Simulation summary

Within r2SCAN, MgPt(BO3)2 (space group R-3) is found to have an isochoric heat capacity (50 K) of 11 J/(mol K), an isochoric heat capacity (100 K) of 43 J/(mol K), an isochoric heat capacity (200 K) of 107 J/(mol K), an isochoric heat capacity (298 K) of 148 J/(mol K), an isochoric heat capacity (600 K) of 208 J/(mol K) and an isochoric heat capacity (1000 K) of 232 J/(mol K).
Within PBEsol+DMFT, ZrW2Mo2C5 (space group P3m1) (on the lattice of TaW2Mo2C5) is found to have an electronic heat capacity coefficient γ of 7.83 mJ/(mol K²).
Within r2SCAN, ScCu₂Zn₉ (space group P6/mmm, No. 191) is found to have an energy above hull of 60 meV/atom, a cohesive energy of 2.23 eV/atom, a states at Fermi level of 0.23 per eV per atom, an unenhanced Sommerfeld coefficient of 6.5 mJ/(mol K²) and a density of 7.33 g/cm³.
Ti₄GeC₂Sb (space group P6̄m2, No. 187) was studied in r2SCAN, where its energy above hull equals 44 meV/atom, its cohesive energy equals 5.86 eV/atom, its states at Fermi level equals 0.50 per eV per atom, its unenhanced Sommerfeld coefficient equals 9.44 mJ/(mol K²), its density equals 6.03 g/cm³ and its formation energy with spin-orbit coupling equals -0.811 eV/atom.
Sc7Hf2 (space group P-31m) was studied in r2SCAN, where its energy above hull equals 89 meV/atom, its cohesive energy equals 4.46 eV/atom, its states at Fermi level equals 1.10 per eV per atom, its unenhanced Sommerfeld coefficient equals 23.40 mJ/(mol K²), its density equals 5.13 g/cm³ and its formation energy with spin-orbit coupling equals 0.086 eV/atom.
BaCu₂Se₂ (space group I4/mmm, No. 139) was studied in r2SCAN, where its vibrational entropy (50 K) equals 43.0 J/(mol K), its vibrational entropy (100 K) equals 102.0 J/(mol K), its vibrational entropy (200 K) equals 179.5 J/(mol K), its vibrational entropy (298 K) equals 227.5 J/(mol K), its vibrational entropy (600 K) equals 313.5 J/(mol K) and its vibrational entropy (1000 K) equals 377.0 J/(mol K).
Within r²SCAN+rVV10, non-crystalline Si₀.₉₅Al₀.₀₅O₁.₃₄N₀.₄₂₃ (remark: a learned potential made the glass) is found to have a vibrational entropy at 300 K of 1.53 k_B per atom and a zero-point energy of 106 meV/atom.
Within r2SCAN, Hf₃IrC (space group Cmcm, No. 63) is found to have an energy above hull of 37 meV/atom, a cohesive energy of 7.66 eV/atom, a states at Fermi level of 0.75 per eV per atom, an unenhanced Sommerfeld coefficient of 8.85 mJ/(mol K²), a density of 14.65 g/cm³ and a formation energy with spin-orbit coupling of -0.901 eV/atom.
Within r2SCAN, NaSr₂ (space group I4/mmm, No. 139) is found to have an energy above hull of 18 meV/atom, a cohesive energy of 1.54 eV/atom, a states at Fermi level of 0.75 per eV per atom, an unenhanced Sommerfeld coefficient of 5.34 mJ/(mol K²) and a density of 2.19 g/cm³.
Within r²SCAN+rVV10, AgPb₄O₄Cl (space group P4/n, No. 85) is found to have an isochoric heat capacity (50 K) of 96 J/(mol K), an isochoric heat capacity (100 K) of 150 J/(mol K), an isochoric heat capacity (200 K) of 202 J/(mol K), an isochoric heat capacity (298 K) of 223 J/(mol K), an isochoric heat capacity (600 K) of 242 J/(mol K) and an isochoric heat capacity (1000 K) of 247 J/(mol K).
ZnSnAs2 (space group P-4m2) was studied in r²SCAN+rVV10, where its isochoric heat capacity (50 K) equals 32.8 J/(mol K), its isochoric heat capacity (100 K) equals 64.4 J/(mol K), its isochoric heat capacity (200 K) equals 88.0 J/(mol K), its isochoric heat capacity (298 K) equals 94.0 J/(mol K), its isochoric heat capacity (600 K) equals 98.4 J/(mol K) and its isochoric heat capacity (1000 K) equals 99.2 J/(mol K). Experiment gives ZnSnAs2 (I-42d) a heat capacity of 96.4 J/(mol K).
AgCo₂Al₃ (space group P4/mmm, No. 123) was studied in r2SCAN, where its lowest optical phonon at the zone centre (negative if imaginary) equals 75.66 cm⁻¹, its mean linear thermal expansion coefficient at 300 K equals 10.81 10⁻⁶/K, its mean Grüneisen parameter at 300 K equals 1.653, its heat capacity at constant pressure at 300 K equals 136.26 J/(mol K) and its entropy at 298.15 K equals 154.08 J/(mol K).
CaBi₂O₆ (space group P4₂/mnm, No. 136) was studied in r2SCAN, where its isochoric heat capacity (50 K) equals 34.2 J/(mol K), its isochoric heat capacity (100 K) equals 81.9 J/(mol K), its isochoric heat capacity (200 K) equals 146.7 J/(mol K), its isochoric heat capacity (298 K) equals 180.0 J/(mol K), its isochoric heat capacity (600 K) equals 211.5 J/(mol K) and its isochoric heat capacity (1000 K) equals 219.6 J/(mol K).
Within PBEsol+DMFT, 1T''-VTe2 (space group C2/m) (+3.6% shear strain between [100] and [010]) is found to have an electronic heat capacity coefficient γ of 9.411 mJ/(mol K²).
Within r2SCAN, Ta₃Te₄ (space group C2/m, No. 12) is found to have an energy above hull of 140 meV/atom, a cohesive energy of 4.97 eV/atom, a states at Fermi level of 0.47 per eV per atom, an unenhanced Sommerfeld coefficient of 7.70 mJ/(mol K²), a density of 10.35 g/cm³ and a formation energy with spin-orbit coupling of -0.259 eV/atom.
Within r2SCAN, GdZnAl (space group P63/mmc) is found to have an energy above hull of 15 meV/atom, a cohesive energy of 3.50 eV/atom, a states at Fermi level of 0.44 per eV per atom, an unenhanced Sommerfeld coefficient of 3.09 mJ/(mol K²) and a density of 6.57 g/cm³.
NiCo3F8 (space group P1) was studied in r²SCAN+U, where its vibrational entropy (50 K) equals 25 J/(mol K), its vibrational entropy (100 K) equals 86 J/(mol K), its vibrational entropy (200 K) equals 210 J/(mol K), its vibrational entropy (298 K) equals 306 J/(mol K), its vibrational entropy (600 K) equals 498 J/(mol K) and its vibrational entropy (1000 K) equals 647 J/(mol K).
Within PBEsol+DMFT, Sr₂NiAuAl₄ (space group Amm2, No. 38) is found to have an electronic heat capacity coefficient γ of 9.496 mJ/(mol K²).
Nb₂VAu (space group P4/mmm, No. 123) was studied in r2SCAN, where its energy above hull equals 94 meV/atom, its cohesive energy equals 5.29 eV/atom, its states at Fermi level equals 0.80 per eV per atom, its unenhanced Sommerfeld coefficient equals 7.56 mJ/(mol K²), its density equals 10.77 g/cm³ and its formation energy with spin-orbit coupling equals -0.071 eV/atom.
BiSeBr (space group Pnma) was studied in r²SCAN+rVV10, where its vibrational entropy (50 K) equals 29.1 J/(mol K), its vibrational entropy (100 K) equals 64.8 J/(mol K), its vibrational entropy (200 K) equals 111.0 J/(mol K), its vibrational entropy (298 K) equals 139.8 J/(mol K), its vibrational entropy (600 K) equals 191.4 J/(mol K) and its vibrational entropy (1000 K) equals 229.5 J/(mol K).
BaZr₂O₅ (space group C2/m, No. 12) was studied in r2SCAN, where its vibrational entropy (50 K) equals 18.4 J/(mol K), its vibrational entropy (100 K) equals 55.2 J/(mol K), its vibrational entropy (200 K) equals 127.2 J/(mol K), its vibrational entropy (298 K) equals 186.4 J/(mol K), its vibrational entropy (600 K) equals 309.6 J/(mol K) and its vibrational entropy (1000 K) equals 407.2 J/(mol K).
ScRu₂Ga (space group Fm3̄m, No. 225) was studied in r2SCAN, where its energy above hull equals 55 meV/atom, its cohesive energy equals 5.32 eV/atom, its states at Fermi level equals 1.13 per eV per atom, its unenhanced Sommerfeld coefficient equals 10.64 mJ/(mol K²) and its density equals 8.89 g/cm³.
Within r2SCAN, ScAgSn2 (space group P4/mmm) is found to have an energy above hull of 55 meV/atom, a cohesive energy of 3.67 eV/atom, a states at Fermi level of 0.44 per eV per atom, an unenhanced Sommerfeld coefficient of 4.12 mJ/(mol K²), a density of 7.50 g/cm³ and a formation energy with spin-orbit coupling of -0.319 eV/atom.
Within r2SCAN, MgZn₂S₃ (space group Imm2, No. 44) is found to have a vibrational entropy (50 K) of 15.6 J/(mol K), a vibrational entropy (100 K) of 50.4 J/(mol K), a vibrational entropy (200 K) of 117.0 J/(mol K), a vibrational entropy (298 K) of 168.0 J/(mol K), a vibrational entropy (600 K) of 265.8 J/(mol K) and a vibrational entropy (1000 K) of 341.4 J/(mol K).